With r2SCAN+rVV10, we obtain for Sr5Al2Sb6 in Pnma a m_e* of 1.40 m0.
With r2SCAN + spin-orbit coupling, we obtain for conduction-band electrons in LaV₃O₉ in #20 (remark: The electrons are so heavy that they may hop rather than move in bands, which the calculation assumes) a S at carrier concentration 1e+18 cm⁻³ and T = 300 K of -666 μV/K, a S at carrier concentration 1e+19 cm⁻³ and T = 300 K of -468 μV/K, a S at carrier concentration 1e+20 cm⁻³ and T = 300 K of -273 μV/K and a S at carrier concentration 1e+21 cm⁻³ and T = 300 K of -98 μV/K.
With r2SCAN, we obtain for Cs2MgH4 in I4/mmm a calculated min. direct gap of 3.75 eV.
With r2SCAN, we obtain for the (110) surface plane of PtCu₃ in #221 (PtCu-terminated, with 2 Cu beneath and, on the other side, terminated by 2 Cu, with PtCu beneath) an averaged surface energy E_surf of 1.92 J m⁻² and a mean tensile surface stress averaged over in-plane directions of 1.4 N/m.